{"compound": "monoclinic EuRu(PO4)2", "space_group": "C2/m", "method": "r2SCAN", "nearest neighbours (P–O) [Å]": 1.52, "nearest neighbours (Ru–O) [Å]": 1.95, "nearest neighbours (Eu–O) [Å]": 2.47}